Computed values

Sr₂Pt₃Cu (R-3m) by DFT (r2SCAN) => lightness (L*) 80, a* -2, CIELAB b* 5, chroma C* 6
Cu₇Zn₂Ga₂ (Imm2) by DFT (r2SCAN) => lightness (L*) 85, a* 6, CIELAB b* 13, chroma C* 15
MgPd₁₄Sn (P4/mmm) by DFT (r2SCAN) => lightness (L*) 84, a* 1, CIELAB b* 4, chroma C* 4
Y₃Ag₄Al₂ (C2/m) by DFT (r2SCAN) => lightness (L*) 80, a* 2, CIELAB b* 16, chroma C* 16
Ca₂Rh₄ZnGa₃ (P-4m2) by DFT (r2SCAN) => lightness (L*) 81, a* 1, CIELAB b* 4, chroma C* 4
Sr₂CuS₃ (Immm) by DFT (r2SCAN) => lightness (L*) 48, a* -2, CIELAB b* -5, chroma C* 5
MgGa₃ (Pmm2) by DFT (r2SCAN) => lightness (L*) 95, a* 1, CIELAB b* -1, chroma C* 1
BaTe3 (Pmma) by r2SCAN+rVV10 => lightness (L*) 67, a* 0.00, CIELAB b* 1, chroma C* 1
BaAu₄Al₈Ge (P4mm) by DFT (r2SCAN) => lightness (L*) 69, a* 2, CIELAB b* -12, chroma C* 12
Ta₃Rh₄Pd (Pmma) by DFT (r2SCAN) => lightness (L*) 81, a* 0.00, CIELAB b* 1, chroma C* 1
Cu₆Zn₈Ga (R-3) by DFT (r2SCAN) => lightness (L*) 86, a* -3, CIELAB b* 11, chroma C* 12
CaIn₂As (Amm2) by r2SCAN+rVV10 => lightness (L*) 77, a* -2, CIELAB b* -6, chroma C* 6
Cu2Ag5 (I4/mmm) by DFT (r2SCAN) => lightness (L*) 93, a* 3, CIELAB b* 15, chroma C* 15
La₂W₂Si₂C (C2/m) by DFT (r2SCAN) => lightness (L*) 74, a* 0.00, CIELAB b* 0.00, chroma C* 1
Ca₃AlO (Pm-3m) by DFT (r2SCAN) => lightness (L*) 62, a* -1, CIELAB b* -15, chroma C* 15
Sr2ZnIn4Ga3 (P-4m2) by DFT (r2SCAN) => lightness (L*) 82, a* -1, CIELAB b* -1, chroma C* 1
CaCuAlGe2 (I-4m2) by DFT (r2SCAN) => lightness (L*) 75, a* 0.00, CIELAB b* -4, chroma C* 4
Rh₂AgB (R-3m) by DFT (r2SCAN) => lightness (L*) 78, a* 1, CIELAB b* 4, chroma C* 4
NiPd₂Sb₆ (P-31m) by DFT (r2SCAN) => lightness (L*) 84, a* -1, CIELAB b* 1, chroma C* 1
Li8PbSn2 (R-3m) by DFT (r2SCAN) => lightness (L*) 65, a* 3, CIELAB b* -5, chroma C* 6
Mo₂Rh₅Pt₂ (C2/m) by DFT (r2SCAN) => lightness (L*) 88, a* 0.00, CIELAB b* 1, chroma C* 1
YZrRuIr (P4mm) by DFT (r2SCAN) => lightness (L*) 73, a* 5, CIELAB b* 6, chroma C* 8
ordered Hf₀.₅Ti₀.₅Pd₂ (C2/m) by DFT (r2SCAN) => lightness (L*) 73, a* 2, CIELAB b* -3, chroma C* 4
Sr₂Pt₃ (Cmce) by DFT (r2SCAN) => lightness (L*) 73, a* -2, CIELAB b* 0.00, chroma C* 2